## HfH2(101) [I4/mmm] covered by W(110) [Pm-3n], coincidence cell 3
r2SCAN+rVV10 results
work of separation: 3.83 J/m²
shortest distance across: 1.84 Å
contact potential: 1.03 eV

## GeF2(100) [P2_12_12_1] covered by ZrO2(100) [Pca2_1]
r2SCAN+rVV10 results
work of separation: 0.879 J/m²
shortest distance across: 1.88 Å
interface dipole: -0.233 eV

## CeO2(111) [Fm-3m] covered by WS2(0001) [P6_3/mmc]
r2SCAN+rVV10 results
work of separation: 0.35 J/m²
shortest distance across: 3.03 Å
interface dipole: -0.01 eV

## Cu(100) [Fm-3m] covered by TiAl(110) [P4/mmm]
r2SCAN+rVV10 results
work of separation: 3.18 J/m²
shortest distance across: 2.41 Å
contact potential: -0.374 eV

## RbN3(112) [I4/mcm] covered by RuSe2(100) [Pa-3]
r2SCAN+rVV10 results
work of separation: 0.51 J/m²
shortest distance across: 2.14 Å
interface dipole: 2.10 eV

## Cu(111) [Fm-3m] covered by AcH2(111) [Fm-3m]
r2SCAN+rVV10 results
work of separation: 2.01 J/m²
shortest distance across: 1.75 Å
contact potential: -2.73 eV

## Ti2O3(11-20) [R-3c] covered by Mo3B2(110) [P4/mbm]
r2SCAN+rVV10 results
work of separation: 2.69 J/m²
shortest distance across: 1.96 Å
contact potential: 1.05 eV

## Ni3S2(10-11) [R32] covered by NbN(100) [Fm-3m]
r2SCAN+rVV10 results
work of separation: 1.58 J/m²
shortest distance across: 1.88 Å
contact potential: -1.71 eV

## Imma Zn2SnO4(010) [spinel (110)] on Fm-3m NaBr(110)
r2SCAN+rVV10 results
work of separation: 0.83 J/m²
shortest distance across: 2.24 Å
interface dipole: 0.29 eV

## MgGeN2(010) [Pna2_1] covered by AlInP2(112) [P-4m2] [zincblende (110)]
r2SCAN+rVV10 results
work of separation: 1.49 J/m²
shortest distance across: 1.73 Å
interface dipole: 0.58 eV

## Ge(110) [Fd-3m] covered by CuAlSe2(110) [I-42d]
r2SCAN+rVV10 results
work of separation: 1.52 J/m²
shortest distance across: 2.31 Å
interface dipole: -0.0158 eV

## ZnSiO3(110) [C2/c] covered by CdS(11-20) [P6_3mc]
r2SCAN+rVV10 results
work of separation: 0.75 J/m²
shortest distance across: 2.18 Å
interface dipole: -0.81 eV

## YSF(0001) [P6_3/mmc] covered by K2HgO2(110) [I4/mmm]
r2SCAN+rVV10 results
work of separation: 0.74 J/m²
shortest distance across: 2.12 Å
interface dipole: -1.95 eV

## P-3m1 MgCl2(0001) on I41/amd GdVO4(100)
r2SCAN+rVV10 results
work of separation: 0.260 J/m²
shortest distance across: 2.98 Å
interface dipole: -0.205 eV

## InN(10-10) [P6_3mc] covered by Sr2PdO3(001) [Immm]
r2SCAN+rVV10 results
work of separation: 1.18 J/m²
shortest distance across: 2.21 Å
interface dipole: -2.43 eV

## InGa3N4(010) [Cm] [wurtzite (11-20)] covered by HfSiS(001) [P4/nmm]
r2SCAN+rVV10 results
remark: this method failed a lab check: work of separation
work of separation: 0.41 J/m²

## Cu3VS4(110) [P-43m] covered by Si2N2O(110) [Cmc2_1]
r2SCAN+rVV10 results
work of separation: 1.00 J/m²
shortest distance across: 1.85 Å
interface dipole: 1.27 eV

## Pnma PdSi(101) on Cmcm ZrSi(111)
r2SCAN+rVV10 results
work of separation: 2.48 J/m²
shortest distance across: 2.30 Å
contact potential: 0.69 eV

## Fm-3m MgO(100) on P4/nmm NdOBr(001)
r2SCAN+rVV10 results
work of separation: 0.291 J/m²
shortest distance across: 3.13 Å
interface dipole: 0.174 eV

## SnO2(100) [P4_2/mnm] covered by Ag(110) [Fm-3m], coincidence cell 2
r2SCAN+rVV10 results
remark: this method failed a lab check: work of separation
work of separation: 1.06 J/m²

## SrO(110) covered by Pt(111)
r2SCAN+rVV10 results
remark: this method failed a lab check: a work of adhesion's change between two substrates
work of separation: 1.58 J/m²
work of adhesion (at most twice the metal's surface energy): 1.58 J/m²
contact angle: 104 degrees

## Fm-3m KF(100) on Fm-3m PbTe(100)
r2SCAN+rVV10 results
work of separation: 0.264 J/m²
shortest distance across: 2.54 Å
interface dipole: -1.40 eV

## Mo-ended Mo3Si(001) covered by TiN(001)
r2SCAN+rVV10 results
work of separation: 2.32 J/m²
work of adhesion (at most twice the metal's surface energy): 2.32 J/m²
contact angle: 72 degrees
spacing: 1.79 Å

## F-43m InSb(111)B on P63/mmc MoTe2(0001), fit 2
r2SCAN+rVV10 results
work of separation: 0.300 J/m²
shortest distance across: 3.30 Å
interface dipole: 0.209 eV